Compound & Symmetry & Functional & Result \\
\hline
Er2NiSn6 & Cmmm & r2SCAN meta-GGA & states at the Fermi level per eV per atom of its element (Er 5d) 0.44; states at the Fermi level per eV per atom of its element (Ni 3d) 0.24; states at the Fermi level per eV per atom of its element (Sn 5s) 0.032; states at the Fermi level per eV per atom of its element (Sn 5p) 0.23 \\
La2Pt4GeSb3 & P-4m2 & r2SCAN meta-GGA & states at the Fermi level per eV per atom of its element (Sb 5p) 0.32 \\
Mg3Zn4Ga4 & Immm & r2SCAN meta-GGA & states at the Fermi level per eV per atom of its element (Zn 3d) 0.011; states at the Fermi level per eV per atom of its element (Ga 4s) 0.070; states at the Fermi level per eV per atom of its element (Ga 4p) 0.34 \\
Ag5 La6 Sc1 & Cmmm & r2SCAN meta-GGA & states at the Fermi level per eV per atom of its element (La 5d) 0.98; states at the Fermi level per eV per atom of its element (La 4f) 0.095; states at the Fermi level per eV per atom of its element (Sc 3d) 0.99; states at the Fermi level per eV per atom of its element (Ag 4d) 0.073 \\
ScZnAlSn & Pmmm & r2SCAN meta-GGA & states at the Fermi level per eV per atom of its element (Sc 3d) 0.65; states at the Fermi level per eV per atom of its element (Zn 3d) 0.010; states at the Fermi level per eV per atom of its element (Al 3p) 0.23; states at the Fermi level per eV per atom of its element (Sn 5s) 0.064; states at the Fermi level per eV per atom of its element (Sn 5p) 0.21 \\
Ba1 Co1 Ga3 & Pm-3m & r2SCAN meta-GGA & states at the Fermi level per eV per atom of its element (Ba 5d) 0.19; states at the Fermi level per eV per atom of its element (Co 3d) 0.42; states at the Fermi level per eV per atom of its element (Ga 4s) 0.008; states at the Fermi level per eV per atom of its element (Ga 4p) 0.13 \\
Cu1 Ni1 Zn1 & C2/c & r2SCAN meta-GGA & states at the Fermi level per eV per atom of its element (Ni 3d) 0.57; states at the Fermi level per eV per atom of its element (Cu 3d) 0.11; states at the Fermi level per eV per atom of its element (Zn 3d) 0.011 \\
CaIn6Ga2 & C2/m & r2SCAN meta-GGA & states at the Fermi level per eV per atom of its element (Ca 3d) 0.29; states at the Fermi level per eV per atom of its element (In 5s) 0.099; states at the Fermi level per eV per atom of its element (In 5p) 0.26; states at the Fermi level per eV per atom of its element (Ga 4s) 0.070; states at the Fermi level per eV per atom of its element (Ga 4p) 0.30 \\
Ni4 Sc2 Zn5 & Fmmm & r2SCAN meta-GGA & states at the Fermi level per eV per atom of its element (Sc 3d) 1.14; states at the Fermi level per eV per atom of its element (Ni 3d) 0.43; states at the Fermi level per eV per atom of its element (Zn 3d) 0.014 \\
Ca1 Ga2 Mg1 Zn1 & I-4m2 & r2SCAN meta-GGA & states at the Fermi level per eV per atom of its element (Ca 3d) 0.40; states at the Fermi level per eV per atom of its element (Zn 3d) 0.015; states at the Fermi level per eV per atom of its element (Ga 4s) 0.032; states at the Fermi level per eV per atom of its element (Ga 4p) 0.72 \\
ScNi4Rh & F-43m & r2SCAN meta-GGA & states at the Fermi level per eV per atom of its element (Sc 3d) 0.48; states at the Fermi level per eV per atom of its element (Ni 3d) 0.96; states at the Fermi level per eV per atom of its element (Rh 4d) 1.15 \\
In1 La2 Pd3 Si4 & P-4m2 & r2SCAN meta-GGA & states at the Fermi level per eV per atom of its element (La 5d) 0.46; states at the Fermi level per eV per atom of its element (La 4f) 0.093; states at the Fermi level per eV per atom of its element (Pd 4d) 0.19; states at the Fermi level per eV per atom of its element (In 5s) 0.036; states at the Fermi level per eV per atom of its element (In 5p) 0.12; states at the Fermi level per eV per atom of its element (Si 3p) 0.28 \\
Ba3 In3 Pt1 Sn2 & P-62m & r2SCAN meta-GGA & states at the Fermi level per eV per atom of its element (Ba 5d) 0.44; states at the Fermi level per eV per atom of its element (Pt 5d) 0.32; states at the Fermi level per eV per atom of its element (In 5s) 0.12; states at the Fermi level per eV per atom of its element (In 5p) 0.54; states at the Fermi level per eV per atom of its element (Sn 5s) 0.031; states at the Fermi level per eV per atom of its element (Sn 5p) 0.52 \\
Ca1 Ni1 Sr1 Zn1 & R3m & r2SCAN+rVV10 & states at the Fermi level per eV per atom of its element (Sr 4d) 0.59; states at the Fermi level per eV per atom of its element (Ca 3d) 0.40; states at the Fermi level per eV per atom of its element (Ni 3d) 0.38; states at the Fermi level per eV per atom of its element (Zn 3d) 0.009 \\
Ba2 Ca1 Cu2 Mo1 O8 & P4/mmm & r2SCAN+U & states at the Fermi level per eV per atom of its element (Ba 5d) 0.003; states at the Fermi level per eV per atom of its element (Ca 3d) 0.004; states at the Fermi level per eV per atom of its element (Cu 3d) 0.13; states at the Fermi level per eV per atom of its element (Mo 4d) 0.20; states at the Fermi level per eV per atom of its element (O 2p) 0.12 \\
Ce2 Pd1 Pt2 Sn3 Yb1 & Amm2 & r2SCAN meta-GGA & states at the Fermi level per eV per atom of its element (Sn 5s) 0.025; states at the Fermi level per eV per atom of its element (Sn 5p) 0.20 \\
L12 MnNi3 & Pm-3m & r2SCAN meta-GGA & states at the Fermi level per eV per atom of its element (Mn 3d) 0.18; states at the Fermi level per eV per atom of its element (Ni 3d) 0.41 \\
Hf2Ti4Al3C3 & C2/c & r2SCAN meta-GGA & states at the Fermi level per eV per atom of its element (Hf 5d) 0.51; states at the Fermi level per eV per atom of its element (Ti 3d) 0.57; states at the Fermi level per eV per atom of its element (Al 3p) 0.11; states at the Fermi level per eV per atom of its element (C 2p) 0.042 \\
Ag1 Cu2 Sn1 & Fm-3m & r2SCAN meta-GGA & states at the Fermi level per eV per atom of its element (Cu 3d) 0.067; states at the Fermi level per eV per atom of its element (Ag 4d) 0.045; states at the Fermi level per eV per atom of its element (Sn 5s) 0.066; states at the Fermi level per eV per atom of its element (Sn 5p) 0.40 \\
La6 Mg5 Sb1 & Cmmm & r2SCAN meta-GGA & states at the Fermi level per eV per atom of its element (La 5d) 1.15; states at the Fermi level per eV per atom of its element (La 4f) 0.099; states at the Fermi level per eV per atom of its element (Sb 5s) 0.016; states at the Fermi level per eV per atom of its element (Sb 5p) 0.21 \\
AuIn2Te & R-3m & r2SCAN+rVV10 & states at the Fermi level per eV per atom of its element (Au 5d) 0.072; states at the Fermi level per eV per atom of its element (In 5s) 0.21; states at the Fermi level per eV per atom of its element (In 5p) 0.22; states at the Fermi level per eV per atom of its element (Te 5s) 0.028; states at the Fermi level per eV per atom of its element (Te 5p) 0.36 \\
As4 Ca2 Cu1 Pd3 & P-4m2 & r2SCAN meta-GGA & states at the Fermi level per eV per atom of its element (Ca 3d) 0.16; states at the Fermi level per eV per atom of its element (Pd 4d) 0.26; states at the Fermi level per eV per atom of its element (Cu 3d) 0.14; states at the Fermi level per eV per atom of its element (As 4s) 0.038; states at the Fermi level per eV per atom of its element (As 4p) 0.36 \\
Ga2 Mo3 Ti3 & Pmm2 & r2SCAN meta-GGA & states at the Fermi level per eV per atom of its element (Ti 3d) 1.44; states at the Fermi level per eV per atom of its element (Mo 4d) 1.20; states at the Fermi level per eV per atom of its element (Ga 4s) 0.038; states at the Fermi level per eV per atom of its element (Ga 4p) 0.33 \\
Ag3Sn & Imm2 & r2SCAN meta-GGA & states at the Fermi level per eV per atom of its element (Ag 4d) 0.042; states at the Fermi level per eV per atom of its element (Sn 5s) 0.12; states at the Fermi level per eV per atom of its element (Sn 5p) 0.40 \\
Au1 Co1 Zr2 & P4/mmm & r2SCAN meta-GGA & states at the Fermi level per eV per atom of its element (Zr 4d) 1.17; states at the Fermi level per eV per atom of its element (Co 3d) 0.27; states at the Fermi level per eV per atom of its element (Au 5d) 0.15 \\
Ba1 Bi1 Ca1 & I4/mmm & r2SCAN+rVV10 & states at the Fermi level per eV per atom of its element (Ba 5d) 0.16; states at the Fermi level per eV per atom of its element (Ca 3d) 0.038; states at the Fermi level per eV per atom of its element (Bi 6s) 0.002; states at the Fermi level per eV per atom of its element (Bi 6p) 0.029 \\
Ni2 Pt6 Zn1 & P42/mnm & r2SCAN meta-GGA & states at the Fermi level per eV per atom of its element (Ni 3d) 1.10; states at the Fermi level per eV per atom of its element (Pt 5d) 0.58; states at the Fermi level per eV per atom of its element (Zn 3d) 0.014 \\
La1 Ru1 Y1 & I4mm & r2SCAN+rVV10 & states at the Fermi level per eV per atom of its element (La 5d) 0.49; states at the Fermi level per eV per atom of its element (La 4f) 0.054; states at the Fermi level per eV per atom of its element (Y 4d) 0.32; states at the Fermi level per eV per atom of its element (Ru 4d) 0.30 \\
Mg1 Pd4 Zr3 & I4/mmm & r2SCAN meta-GGA & states at the Fermi level per eV per atom of its element (Zr 4d) 1.25; states at the Fermi level per eV per atom of its element (Pd 4d) 0.27 \\
Rh3 Sb4 Sr2 Zn1 & P-4m2 & r2SCAN meta-GGA & states at the Fermi level per eV per atom of its element (Sr 4d) 0.30; states at the Fermi level per eV per atom of its element (Rh 4d) 0.61; states at the Fermi level per eV per atom of its element (Zn 3d) 0.010; states at the Fermi level per eV per atom of its element (Sb 5s) 0.057; states at the Fermi level per eV per atom of its element (Sb 5p) 0.35 \\
Fe1 O4 Rh1 & P21/c & r2SCAN+U & states at the Fermi level per eV per atom of its element (Fe 3d) 0.086; states at the Fermi level per eV per atom of its element (Rh 4d) 0.67; states at the Fermi level per eV per atom of its element (O 2p) 0.23 \\
Ag2 Ni2 O6 Sb1 & C2/m & r2SCAN+U & states at the Fermi level per eV per atom of its element (Ag 4d) 0.23; states at the Fermi level per eV per atom of its element (Ni 3d) 0.36; states at the Fermi level per eV per atom of its element (Sb 5s) 0.001; states at the Fermi level per eV per atom of its element (Sb 5p) 0.013; states at the Fermi level per eV per atom of its element (O 2p) 0.33 \\